Computed values

r2SCAN predicts that ScIrSn (space group P-62m, #189) has an electric field gradient V_zz at Sc of 1.90 ×10²¹ V/m², an EFG asymmetry parameter η at the Sc site of 0.62, a Sc quadrupolar coupling constant C_Q (absolute value) of 10.1 MHz, a frequency of the uppermost Sc NQR line of 2.07 MHz, an electric field gradient V_zz at Sn of 13.2 ×10²¹ V/m² and an EFG asymmetry parameter η at the Sn site of 0.25. r2SCAN gives AcCrO4F (space group C2/m) an enthalpy of formation of -2.9 eV atom⁻¹. r2SCAN gives IrPt3B2 (space group C2/m, #12) a Re ε_r at 633 nm wavelength of -2.6 and an imaginary part of the relative permittivity at 633 nm of 15. r2SCAN gives La2Pt3AgZn4 (space group P-4m2) an occupation n_5d per La atom of 2.3, a DOS-weighted average of E − E_F over occupied La 5d states of -2.75 eV, an occupation n_4f per La atom of 0.2, a DOS-weighted average of E − E_F over occupied La 4f states of -2.14 eV, an occupation n_5d per Pt atom of 9.2 and a DOS-weighted average of E − E_F over occupied Pt 5d states of -3.31 eV. r²SCAN+rVV10 gives La3BiO4Br4 (space group Pmm2) a DOS effective mass m_d* of the conduction band of 1.2 m_e, an effective density of states in the conduction band at room temperature of 3.3e+19 cm⁻³, an energy difference between the first and second conduction bands of 0.42 eV, a hole mass of 3.2 m_e, a DOS effective mass m*_DOS (holes) of 3.3 m_e and a N_v at room temperature of 1.5e+20 cm⁻³. r²SCAN+rVV10 with HSE06 band edges gives P63mc CdSe(0001)A on R-3m GeSb2Te4(0001), fit 2 an E_v(film) - E_v(substrate) of -0.560 eV and an E_c(film) - E_c(substrate) of 0.670 eV. r²SCAN+rVV10 predicts that hexagonal AuSn(0001) on an orthorhombic RuP2(010) substrate has a minimum atom–atom distance between film and substrate of 2.38 angstrom and an interface dipole potential of -0.89 eV. PBEsol gives FeNi2B (space group Pnma) (+1.5% biaxial strain in the (001) plane, other dimensions held) an electronic density of states near the Fermi level (within about 0.4 eV) of 0.800 states/eV per atom, a spin polarization around the Fermi energy of -48.96 %, a maximum local spin moment of 2.355 μ_B, a strain energy E_s of 6.553 meV per atom and an avg. in-plane stress (+ = tension) of 7.431 GPa.